Computed values

* ScNiSn (P63mc): DFT-PBEsol electron-phonon resistivity at 300 K 42.5 μΩ-cm
* (100)-oriented BaIrP surface (P213), P-terminated, with Ba beneath: DFT-r2SCAN surface energy per unit area 1.06 J/m²